Calculated properties

r2SCAN run on WFeIr₂ in Pmmm finished: sizes of spin moments (with spin-orbit coupling, W) = 0.17 μB, sizes of spin moments (with spin-orbit coupling, Fe) = 2.98 μB, net spin moment (with spin-orbit coupling) = 2.83 μB per formula unit
rev-vdW-DF2 run on S in Cmcm, at 3 GPa finished: hole mass (harmonic mean over directions) = 0.389 m_e
r2SCAN run on Sc₃Ni₂Cu in P4/mmm finished: states at the Fermi level = 0.68 per eV per atom
r2SCAN run on PbGe₂Si₅ in P3m1 finished: volume = 22.8 Å³ per atom
r2SCAN shifted to the HSE06 gap + spin-orbit coupling run on Tl₂InSbBr₆ in R3 finished: refractive index at 589 nm (across c) = 2.86, refractive index at 589 nm (along c) = 2.76
HSE06 + spin-orbit coupling run on SrPtGeO₅ in C2/c, p-type transport finished: highest power factor over relaxation time (300 K) = 27 ×10¹⁰ W/(m K² s), highest power factor over relaxation time (600 K) = 40 ×10¹⁰ W/(m K² s), highest power factor over relaxation time (900 K) = 48 ×10¹⁰ W/(m K² s)
r2SCAN run on double perovskite Sr₂CaOsO₆ finished: Neel temperature = 77 K, mean field temperature = 106 K, Curie Weiss temperature = 62 K, magnon bandwidth = 49 meV, fastest magnon speed = 10 km/s, slowest magnon speed = 4.1 km/s
r2SCAN run on ordered In₀.₁₂₅Ga₀.₈₇₅N in Cm finished: largest Pockels coefficient = 0.75 pm/V, largest n3r = 10.5 pm/V, largest n3r over the permittivity along the field = 0.95 pm/V
r2SCAN run on La₂Cu₄Zn₅ in Fmmm finished: mean Bader charge (La) = 1.44 e, mean Bader charge (Cu) = -0.47 e, mean Bader charge (Zn) = -0.20 e
r2SCAN run on Np(SO4)2 in C2/m finished: energy of formation = -1.95 eV per atom
r2SCAN run on ScB₁₂/c-BN(001) Schottky junction finished: interface energy = 2.43 J/m²
r2SCAN run on CaMg₅Au₂ in Immm finished: elastic constant (C44) = 15.5 GPa, elastic constant (C55) = 33.4 GPa, elastic constant (C66) = 34.4 GPa
r2SCAN with HSE06 band edges run on IrPb/Al₂O₃ interface (remark: a learned potential made the glass; doubtful) finished: hole barrier = 4.274 eV
r2SCAN + spin-orbit coupling run on Na₃ZnH₅ in I4/mcm finished: valence spin splitting = 0.00 meV, valence spin splitting coefficient α = 0.00 eV Å, conduction spin splitting = 0.00 meV, conduction spin splitting coefficient α = 0.00 eV Å
BEEF-vdW run on CaGa₄O₇ in C2/c, Ga-site Mo (MoGa) (site 2 of 2), 1 of 16 replaced finished: net spin moment of the cell = 1.074 μB
PET-OMAD-S (machine-learned potential) run on Nb₃Se in Pm3̄n finished: Poisson's ratio (Hill average) = 0.284, longitudinal speed of sound in a polycrystal = 5.473 km/s, transverse speed of sound in a polycrystal = 3.007 km/s, elastic Debye temperature = 391.1 K
r2SCAN run on CsH₃P₂O₆ in P1̄ finished: nearest neighbours (H–O) = 1.01 Å, nearest neighbours (P–O) = 1.50 Å, nearest neighbours (Cs–O) = 3.24 Å
r2SCAN+rVV10 run on La₄Bi₂SeS in Imma finished: plasma frequency = 2.80 eV, rms Fermi velocity = 5.12 ×10⁵ m/s, resistivity times mean free path = 33.0 ×10⁻¹⁶ Ω m², lowest plasma frequency = 2.76 eV, highest plasma frequency = 2.84 eV, resistivity times mean free path along best axis = 32.4 ×10⁻¹⁶ Ω m²
r2SCAN run on Ca₂MnPt₃ in R3̄m, (011̄2) slab, Ca termination above 2 Pt finished: work function = 2.67 eV
r2SCAN+rVV10 shifted to the HSE06 gap run on Ba₃GeSe₅ in Pnma finished: refractive index at 589 nm (along a) = 2.68, refractive index at 589 nm (along b) = 2.54, refractive index at 589 nm (along c) = 2.56
r2SCAN+rVV10 run on a-As₄₀Te₄₀Ge₂₀ (remark: a learned potential made the glass; this method failed its lab check; its conductivities tend to be low) finished: Allen-Feldman thermal conductivity (100 K) = 0.125 W/(m K), Allen-Feldman thermal conductivity (150 K) = 0.131 W/(m K), Allen-Feldman thermal conductivity (200 K) = 0.134 W/(m K), Allen-Feldman thermal conductivity (250 K) = 0.135 W/(m K), Allen-Feldman thermal conductivity (400 K) = 0.136 W/(m K), Allen-Feldman thermal conductivity (500 K) = 0.137 W/(m K)
r2SCAN run on alpha-Pa, (101) slab, Pa termination above Pa finished: work function = 3.42 eV
r2SCAN run on Sc₁₁Ni₄Al₉ in Cmmm finished: bulk modulus = 92 GPa
r2SCAN run on TiBi₂ in Fddd finished: density = 10.61 g/cm³, energy above competing phases = 3 meV/atom, cohesive energy = 3.24 eV/atom, states at Fermi level = 0.40 per eV per atom